{"formula": "Li5SbS4", "sg": "No. 11", "xc": "r2SCAN", "unit cell volume (20 atoms) [Å³]": 368.4}
{"formula": "Sr6FeIr2O12", "sg": "No. 12", "xc": "r2SCAN+U", "unit-cell volume [Å³]": 579.6, "number of formula units Z": 2}
{"formula": "Hg4ZnS5", "sg": "No. 119", "xc": "PBEsol", "conventional cell volume [Å³]": 481.4, "number of formula units Z": 2}
{"formula": "Ru8Co", "sg": "No. 139", "xc": "r2SCAN", "conventional cell volume [Å³]": 250.1, "number of formula units Z": 2, "volume per atom [Å³]": 13.90}
{"formula": "K2Cu2NpSe4", "sg": "C2/m", "xc": "r2SCAN+rVV10", "unit-cell volume (18 atoms) [Å³]": 439.7}
{"formula": "BaB2Se6", "sg": "No. 64", "xc": "HSE06+D3", "unit-cell volume (36 atoms) [Å³]": 851.0}
{"formula": "LiLaTc2O6", "sg": "No. 146", "xc": "r2SCAN", "cell volume (hexagonal axes, Z = 3) [Å³]": 350.4}
{"formula": "Ca2Cu2BiAs", "sg": "No. 187", "xc": "PET-OMAD-S (machine-learned potential)", "unit cell volume [Å³]": 130.9, "number of atoms in the cell": 6, "volume per atom [Å³]": 21.82}
{"formula": "La3O8", "sg": "No. 189", "xc": "HSE06", "conventional cell volume [Å³]": 199.6, "number of atoms in the cell": 11}
{"formula": "V3Re5", "sg": "No. 123", "xc": "LDA", "cell volume V [Å³]": 109.4, "number of formula units Z": 1, "volume per atom [Å³]": 13.67}
{"formula": "FeC6Ge2N6", "sg": "No. 147", "xc": "rev-vdW-DF2", "remark": "doubtful: the cell's symmetry or starting geometry may have kept it from a lower structure", "unit-cell volume (15 atoms) [Å³]": 239.9}
{"formula": "KAuSe", "sg": "No. 63", "xc": "PBEsol", "unit cell volume (Z = 4) [Å³]": 346.2, "volume per atom [Å³]": 28.85}